formula	symmetry	theory	calculated absorption onset energy minus bandgap [eV]	photon energy at which the direct absorption coefficient reaches 10 μm⁻¹ [eV]	direct absorption coefficient at 589 nm [per μm]	limiting efficiency of a 0.5-micrometre-thick solar cell based on the direct absorption spectrum [%]
monoclinic AgBa$_{2}$Co$_{3}$F$_{12}$	C2/m, No. 12	r²SCAN+U shifted to the HSE06 gap	0.44	5.99	0.00	6.9
monoclinic F$_{3}$Fe$_{2}$O	Cm, No. 8	r²SCAN+U shifted to the HSE06 gap	0.06	2.98	0.012	17.4
CsPb2NpO6	R3	r²SCAN shifted to the HSE06 gap	0.02	3.37	0.00	12.9
triclinic CsS$_{3}$TlV	P-1, No. 2	r²SCAN+rVV10 shifted to the HSE06 gap	0.19	2.72	1.5	14.8
monoclinic InSb$_{3}$Se$_{6}$	P2$_{1}$/m, No. 11	r²SCAN+rVV10 shifted to the HSE06 gap	0.04	1.99	15	18.8
orthorhombic Rb$_{2}$S$_{3}$	Cmc2$_{1}$, No. 36	r²SCAN+rVV10 shifted to the HSE06 gap	0.21	3.55	0.00	10.1
Bi2MnTe4	R-3m	r²SCAN+rVV10 shifted to the HSE06 gap	0.23	1.51	50	27.2
Cs3BAs2	C2/c	r²SCAN+rVV10 shifted to the HSE06 gap	0.10	2.62	0.00	13.6